Computed values

DFT-r2SCAN predicts that YRhO₃ [Cmcm] has a CBM effective mass of 1.60 m_e. HSE06 + SOC predicts that valence-band holes in NbS₂Br₂ [P1̄] has a thermopower at 600 K for a doping level of 1e+18 cm⁻³ of 732 uV/K, a thermopower at 600 K for a doping level of 1e+19 cm⁻³ of 534 uV/K, a thermopower at 600 K for a doping level of 1e+20 cm⁻³ of 335 uV/K and a thermopower at 600 K for a doping level of 1e+21 cm⁻³ of 136 uV/K. DFT-r2SCAN predicts that Pr₆Ti₂O₆S₇ [P2₁/m] has a hole mass 6° off [101̄] of 0.93 m_e, a hole effective mass along [010] of 2.6 m_e and a hole mass 12° off [101] of 3.4 m_e. r²SCAN+rVV10 gives NiCu₂GaP₄ [Pmn2₁] a mass density of 5.22 g/cm^3, a cohesive energy of 3.94 eV/atom and an electronic density of states at the Fermi level N(E_F) of 0.263 per eV per atom.